Simulation summary

Calculations on Li4AuBr5 in R3m with PBEsol yield a volume of the unit cell (hexagonal axes) of 760.9 Å³ and a number of formula units Z of 3. Calculations on NaUF6 in No. 148 with r2SCAN+rVV10 yield a volume of the unit cell (hexagonal axes) of 372.0 Å³ and a number of atoms in the cell of 24. Calculations on Sc3CrO6 in No. 148 with r2SCAN yield a volume of the unit cell (hexagonal axes) of 680.4 Å³ and a number of atoms in the cell of 60. Calculations on Ba4Sn3O10 in I4/mmm with HSE06 yield a volume of the unit cell (34 atoms) of 508.3 Å³ and a volume per atom of 14.95 Å³. Calculations on BaRuIrGe2 in F222 with HSE06 yield a volume of the unit cell (Z = 4) of 415.1 Å³. Calculations on CuAl2-type Ta2Ni in No. 140 with r2SCAN yield a volume of the unit cell (12 atoms) of 185.4 Å³. With TM, we obtain for Al4CN2O in No. 121 a volume of the unit cell of 172.2 Å³ and a number of atoms in the cell of 16. Calculations on Ca3Co2V3O12 in No. 15 with r2SCAN+U yield a volume of the unit cell of 1925 Å³ and a number of formula units Z of 8. With PBEsol, we obtain for cubic Laves phase LaAl2 in Fd-3m a volume of the unit cell of 523.7 Å³, a number of atoms in the cell of 24 and a volume per atom of 21.82 Å³. With r2SCAN+rVV10, we obtain for Ca2Eu2Mg2N in No. 141 a volume of the unit cell of 777.6 Å³ and a number of formula units Z of 4. With r2SCANh, we obtain for forsterite (magnesium orthosilicate) in No. 62 a volume of the unit cell (28 atoms) of 287.0 Å³. Calculations on CuAm2(SO4)2(TeO3)2 in No. 2 with r2SCAN yield a volume of the unit cell of 295.3 Å³ and a number of formula units Z of 1. Calculations on PbNbS3 in No. 221 with r2SCAN+SOC yield a volume of the unit cell (Z = 1) of 112.8 Å³ and a volume per atom of 22.57 Å³. With r2SCAN, we obtain for Ba2SrPd4Sn3 in No. 115 a volume of the unit cell (Z = 1) of 259.5 Å³. With PBEsol, we obtain for CaAg5 in F-43m a volume of the unit cell of 461.8 Å³, a number of atoms in the cell of 24 and a volume per atom of 19.24 Å³. With BEEF-vdW, we obtain for SnPbAs2 in No. 160 a volume of the unit cell (hexagonal axes) of 326.4 Å³ and a number of formula units Z of 3. With LDA, we obtain for TiSSe in No. 156 a volume of the unit cell of 171.6 Å³, a number of atoms in the cell of 9 and a volume per atom of 19.07 Å³. Calculations on Au2AsSe in No. 166 with PBEsol yield a volume of the unit cell (hexagonal axes, 12 atoms) of 231.9 Å³ and a volume per atom of 19.32 Å³. With r2SCAN, we obtain for FeGe2 in I4/mcm a volume of the unit cell of 172.5 Å³ and a number of formula units Z of 4. With LDA, we obtain for Ruddlesden–Popper Cs2CdCl4 in I4/mmm a volume of the unit cell (14 atoms) of 429.0 Å³. With r2SCAN, we obtain for MnCoPt2Ni2 in P2/m a volume of the unit cell of 77.52 Å³ and a number of formula units Z of 1. With r2SCAN+D3(BJ), we obtain for Hg3Zn2Te5 in Imm2 a volume of the unit cell (20 atoms) of 638.1 Å³. With PBE, we obtain for Heusler Ni2MnSn in Fm-3m a volume of the unit cell of 222.4 Å³ and a number of atoms in the cell of 16. Calculations on TaMoN in No. 129 with PBEsol yield a volume of the unit cell (Z = 2) of 72.99 Å³ and a volume per atom of 12.17 Å³.